Computed values

| compound | symmetry | functional | result |
|---|---|---|---|
| AgMgPdF₆ | C2/c, monoclinic | r2SCAN meta-GGA | field gradient Vzz (Ag) -5.15 ×10²¹ V/m²; field gradient's asymmetry (Ag) 0.57; field gradient Vzz (Mg) 0.84 ×10²¹ V/m²; field gradient's asymmetry (Mg) 0.03; quadrupole coupling size (Mg) 4.06 MHz; highest NQR line (Mg) 1.22 MHz |
| Co₂PdS₄ | Fd3̄m, cubic | r2SCAN meta-GGA | shear modulus 28.9 GPa; Young's modulus 80.7 GPa; Poisson ratio 0.40; density 5.40 g/cm³; hydrostatic bulk modulus 129 GPa; universal anisotropy index 1.3 |